Calculations on a film of a-Sc2Ti2O7 on GaN with r2SCAN with hybrid band edges (remark: a learned potential made the glass) yield a ΔE_v (barrier for holes) of 0.967 eV.
With r2SCAN with HSE06 band edges, we obtain for the TiB2/InGaAs2(110) interface (remark: this method failed a lab check: a barrier's change between two contacts on one III–V crystal; this method failed a lab check: a barrier's change between two nitrides or other such compounds on Si or Ge) a Schottky barrier height for holes of 0.83 eV.
Calculations on a film of a-Ga0.9B0.1O1.5 on 4H-SiC with r2SCAN with hybrid band edges (remark: a learned potential made the glass) yield a ΔE_v (barrier for holes) of 2.769 eV.
With r2SCAN with HSE06 band edges, we obtain for an AlW gate on a-SiO2 (remark: a learned potential made the glass; doubtful) a Schottky barrier height for holes of 5.254 eV.
Calculations on crystalline ZrC on amorphous HfO2 with 7 O/nm² between them with r2SCAN with HSE06 band edges (remark: a learned potential made the glass; doubtful) yield a Schottky barrier height for holes of 4.229 eV.